compound & space group & system & functional & binding energy below the Fermi energy [eV] & BE shift [eV] & initial-state contribution to the core-level shift [eV] & screening contribution to the core-level shift [eV] \\
\hline
Mg$_2$Rh$_5$GaB$_2$ & No. 127 & Rh 3d core level, reference: rhodium, in space group 225 & r2SCAN & 307.14 & -0.06 & -0.47 & 0.41 \\
Mo$_3$Al$_8$ & No. 12 & Al 2p core level, reference: aluminium, in space group 225 & r2SCAN & 72.41 & -0.29 & -0.87 & 0.58 \\
K$_2$Ni$_2$Se$_5$ & No. 15 & Ni 2p core level, reference: NiAl, in space group 221 & r2SCAN & 852.59 & -0.21 & 0.21 & -0.42 \\
L12 Cu$_3$Al & - & Cu 2p core level, reference: copper, in space group 225 & r2SCAN & 933.31 & 0.61 & 0.66 & -0.05 \\
ε-ditungsten carbide & - & W 4f core level, reference: tungsten, in space group 229 & r2SCAN & 31.71 & 0.31 & 0.51 & -0.21 \\
AuCrTe$_4$ & No. 10 & Te 3d core level, reference: NiTe2, in space group 164 & r2SCAN & 572.72 & 0.10 & -0.17 & 0.27 \\